Computed values

Formula; Space group; Method; Remark; Longitudinal elastic wave velocity (vl) [km/s]; Shear wave velocity [km/s]; Mean sound velocity vm [km/s]; Debye temperature [K]; κ_min [W m-1 K-1]
InAu3Sr2Ge4; P-4m2; r2SCAN; metallic, and in good metals electrons carry most of the heat; 3.47; 1.63; 1.84; 195; 0.48